Computed values

Task: estimate the r2SCAN+rVV10 result for C5H2BrI2N [Pnma].
Answer: formation energy from the elements 0.20 eV atom⁻¹

Q: What does DFT (LDA) give for Ba2AlTaO6 [Fm-3m]?
A: The volume is 12.2 Å^3/atom.